DFT results

Na2LaBiTeS3 [Pm, no. 6] by DFT (r2SCAN) -> cell volume (8 atoms) 215.8 Å³
MoMn8Ru3 [P3m1, no. 156] by DFT (r2SCAN) -> cell volume (12 atoms) 154.8 Å³
Cs3Ba [Fm-3m, no. 225] by DFT-PBEsol -> cell volume 1452 Å³, number of formula units Z 4
CSe2 [P-3m1, no. 164] by optB88-vdW -> cell volume (3 atoms) 53.79 Å³
Nb2Pt2Se5Te3 [P3m1, no. 156] by rVV10 -> cell volume 296.3 Å³, number of formula units Z 1
CaLaPd2As2 [P-3m1, no. 164] by optB88-vdW -> cell volume (Z = 1) 134.2 Å³, volume per atom 22.37 Å³
Hf2ZrGeO8 [P2, no. 3] by PET-OMat-S (machine-learned potential) -> cell volume (12 atoms) 161.2 Å³, volume per atom 13.43 Å³
LaFePdSb2 [P4/nmm, no. 129] by DFT-PBEsol -> cell volume 205.4 Å³, number of formula units Z 2, volume per atom 20.54 Å³
Cs2AgCoCl6 [P-3m1, no. 164] by DFT-PBEsol -> cell volume 278.0 Å³, number of formula units Z 1
HfRh [Pmma, no. 51] by DFT-PBEsol -> cell volume 202.4 Å³, number of atoms in the cell 12
NbMoAs2S4 [R3m, no. 160] by DFT (r2SCAN) -> cell volume (hexagonal axes) 510.5 Å³, number of atoms in the cell 24, volume per atom 21.27 Å³
SnSi2CGe2 [P3m1] by DFT (r2SCAN) -> cell volume 118.1 Å³, number of atoms in the cell 6
RbErTe4 [P4/nbm, no. 125] by r2SCAN+rVV10 -> cell volume 414.2 Å³, number of formula units Z 2, volume per atom 34.52 Å³
Sr2HgOsO6 [Fm-3m, no. 225] by DFT-PBEsol -> cell volume (40 atoms) 571.6 Å³
Cs3AgZn2As3 [P-62m, no. 189] by r2SCAN+rVV10 -> cell volume (Z = 1) 275.8 Å³
Sc3HgN [Pm-3m, no. 221] by DFT (r2SCAN) -> cell volume (Z = 1) 86.55 Å³
Be2CdS2Se [Cmc21, no. 36] by SCAN0 -> cell volume 432.2 Å³, number of atoms in the cell 24
ordered Hf0.5Zr0.5Br4 [P2, no. 3] by MACE-MPA-0+D3(BJ) (machine-learned potential) -> cell volume 320.0 Å³, number of atoms in the cell 10
CaZnTi2O6 [P4/mmm, no. 123] by DFT-PBEsol -> cell volume (Z = 1) 111.6 Å³
Cu2RhCo4Ni [P4/mmm] by DFT-PBEsol -> cell volume (Z = 1) 89.11 Å³
LuYAl2O6 [P4/mmm] by DFT (r2SCAN) -> cell volume 98.07 Å³, number of atoms in the cell 10
Li2B4O7 [I41cd, no. 110] by vdW-DF2 -> cell volume 988.0 Å³, number of atoms in the cell 104, volume per atom 9.500 Å³
WCu3 [P-3, no. 147] by DFT (r2SCAN) -> cell volume 1021 Å³, number of formula units Z 20
MgPtSn [F-43m] by PET-OMAD-S (machine-learned potential) -> cell volume 247.5 Å³, number of atoms in the cell 12, volume per atom 20.63 Å³
Ra2NiNpO6 [Fm-3m] by r2SCAN+U -> cell volume (Z = 4) 597.6 Å³
Ga2O3 [R-3, no. 148] by DFT (r2SCAN) -> cell volume (hexagonal axes) 302.7 Å³, number of atoms in the cell 30
Ca2Mn3O8 [C2/m, no. 12] by WC -> cell volume (Z = 2) 295.8 Å³
Mn6N [P-31m, no. 162] by r2SCAN-L -> cell volume (7 atoms) 69.75 Å³, volume per atom 9.964 Å³
KUCuS3 [Cmcm, no. 63] by DFT-PBEsol -> cell volume (Z = 4) 544.3 Å³, volume per atom 22.68 Å³
La2MoO6 [P-3m1, no. 164] by DFT (r2SCAN) -> cell volume (Z = 1) 111.1 Å³
AlSc6InN8 [C2/m, no. 12] by DFT (LDA) -> cell volume 344.5 Å³, number of formula units Z 2, volume per atom 10.77 Å³
LiMgBO3 [C2/c, no. 15] by DFT (r2SCAN) -> cell volume 451.2 Å³, number of formula units Z 8